Computed values

[r2SCAN] yttrium tantalum oxide Y₇Ta₃O₁₈ [P1̄, No. 2]: net magnetic moment μ = 0.00 μB per atom
[r2SCAN] Fe3Co7 [C2/m], (31-2) surface: γ_surf = 2.52 J m⁻²
[SG4] AlO (aluminium monoxide) [Imm2, No. 44], lattice parameters set to GaO values: lowest optical phonon frequency at Γ (imaginary shown as negative) = 191.6 cm⁻¹
[GFN1-xTB (tight binding)] tin silicide SnSi₇ [P3m1, No. 156], uniaxial [11̄00] strain of -0.8%: density of states within about 0.2 eV of the Fermi energy = 0.107 states/eV per atom, strain energy Es = 0.509 meV atom⁻¹, uniaxial stress (+ tensile, − compressive) = -0.776 GPa
[HSEsol] CaB₆ (calcium hexaboride) [Pm3̄m, No. 221]: calculated direct gap Eg^dir = 0.33 eV; vs measured: band gap = 1.0 eV (at X point, approximate, ARPES)
[PBEsol] zirconium gold boride Zr₄Au₂B [Fd3̄m, No. 227], (110)-oriented surface: electron work function = 3.52 eV
[r2SCAN+rVV10] AuPS₄ [P1̄, No. 2]: elastic tensor component C44 = 20.4 GPa, elastic tensor component C55 = 14.7 GPa, elastic tensor component C66 = 14.1 GPa, elastic tensor component C14 = 9.4 GPa, elastic tensor component C15 = -8.6 GPa, elastic tensor component C16 = -7.4 GPa
[MACE-MPA-0 (machine-learned potential)] yttrium arsenide Y₃As₂ [R3̄m, No. 166] (remark: without LO-TO splitting): highest Γ-point phonon frequency = 187 cm⁻¹
[r2SCAN] BaPd4BiP2 [P4/mmm]: R(450 nm) = 42 %, R(550 nm) = 51 %, R(633 nm) = 63 %, R(650 nm) = 64 %
[r2SCAN] Ti6NiIn2 [P-62m]: per-atom electron population of the occupied In(5p) states = 2.7, band center ε_5p − EF of occupied In states = -2.24 eV
[r2SCAN with HSE06 band edges] LiNbO3-type magnesium titanate, V_{Mg}, under the most favorable growth conditions for the defect: formation energy at the VBM for charge state +2 = 1.94 eV, formation energy at the VBM for charge state +1 = 3.03 eV, formation energy at the VBM for charge state -2 = 6.94 eV
[r2SCAN+rVV10] 1L-GeSe supported on Al(100): unrelaxed separation energy per unit area = 0.688 J m⁻², monolayer–substrate separation = 2.80 Å, work function Φ of the contact = 4.41 eV, shift of the vacuum level caused by the 2D overlayer = -0.0898 eV
[r2SCAN] LaScPt2 [Amm2]: per-atom electron population of the occupied La(5d) states = 2.3, band center ε_5d − EF of occupied La states = -3.04 eV, per-atom electron population of the occupied La(4f) states = 0.2, band center ε_4f − EF of occupied La states = -2.52 eV, per-atom electron population of the occupied Sc(3d) states = 1.6, band center ε_3d − EF of occupied Sc states = -2.24 eV
[r2SCAN] platinum tin sulfide PtSnS [Pca2₁, No. 29]: unit cell dimension a = 6.166 Å, unit-cell edge length b = 6.172 Å, lattice constant c = 6.145 Å
[r2SCAN] intermetallic Ca₂Zn₅Ga [Cmcm, No. 63]: elastic tensor component C11 = 103 GPa, elastic tensor component C12 = 28.2 GPa, elastic tensor component C13 = 40.3 GPa, elastic tensor component C22 = 109 GPa, elastic tensor component C23 = 33.6 GPa, elastic tensor component C33 = 114 GPa
[r2SCAN] CO₂ (carbon dioxide) [R3̄c, No. 167], (011̄2)-oriented surface: γ_surf = 0.05 J m⁻²
[TASK] intermetallic Fe₂Co₃ [P3m1, No. 156]: density of states within about 0.2 eV of the Fermi energy = 0.918 states/eV per atom, spin polarization around the Fermi energy = -75.62 %, largest on-site spin moment = 2.803 μ_B
[r2SCAN] cubic perovskite potassium nickel trifluoride, (001)-plane biaxial strain: +1.5%, cell clamped out of plane (remark: doubtful): electron effective mass m* = 2.40 m_0
[r2SCAN] alpha-calcium borohydride [Fddd, No. 70]: frequency ω of the strongest infrared-active mode = 2447 cm⁻¹, integrated molar absorption coefficient of the strongest IR band = 918 km/mol, total intensity of the IR-active modes = 4193 km/mol, max. polar LO freq. = 2482 cm⁻¹
[r2SCAN] cubic silver tantalate: hole effective mass mh* harmonically averaged over directions = 1.610 m_0, G_VRH = 102.0 GPa, VRH-averaged elastic modulus E = 266.0 GPa, elastic tensor component C11 = 463.5 GPa, elastic tensor component C12 = 108.1 GPa
[r2SCAN] intermetallic CoNiPt₂ [P4/mmm, No. 123]: N_3d(EF) of Co in states/(eV·Co atom) = 0.82, N_3d(EF) of Ni in states/(eV·Ni atom) = 0.86, N_5d(EF) of Pt in states/(eV·Pt atom) = 0.43
[r2SCAN+rVV10 and r2SCAN] magnesium cadmium selenide Mg₂CdSe₃ [Cc, No. 9] (remark: signs depend on the cell's orientation): piezoelectric strain coefficient d31 = 2.9 pC/N, piezoelectric strain coefficient d32 = 2.8 pC/N, piezoelectric strain coefficient d33 = -5.6 pC/N, piezoelectric strain coefficient d35 = 0.1 pC/N
[r2SCAN] yttrium palladium selenide Y₅PdSe₄ [C2/m, No. 12]: CIE L* = 65, redness (a*) = 12, b* = 19, CIE 1976 a,b chroma = 22
[r2SCAN] calcium cerium hafnium arsenide Ca₂CeHfAs₄ [P2/m, No. 10]: average net Bader charge per Ca atom = 1.43 e, average net Bader charge per Ce atom = 1.65 e, average net Bader charge per Hf atom = 1.90 e, average net Bader charge per As atom = -1.60 e